Calculated properties

Within SevenNet-0 (machine-learned potential), Cs6AgAuO2 (space group P-6m2) is found to have a lowest optical phonon frequency at Γ (imaginary shown as negative) of 12.91 1/cm. TiNbP2 (space group P-3m1) (using the TiWP2 cell parameters) was studied in DFT-HSE06, where its lowest optical phonon frequency at Γ (imaginary shown as negative) equals 232.8 1/cm. chalcopyrite CuBSe2 (ε_[110] = -3%, uniaxial) was studied in DFT-r2SCAN, where its lowest optical phonon frequency at Γ (imaginary shown as negative) equals 78.90 1/cm, its mean clamped-ion dielectric constant equals 8.928 and its isotropically averaged refractive index n(λ → ∞) equals 2.988. VPt (space group P4/mmm) (+2% uniaxial strain along [001]) was studied in PBEsol+D3(BJ)-ATM, where its lowest optical phonon frequency at Γ (imaginary shown as negative) equals 177.0 1/cm.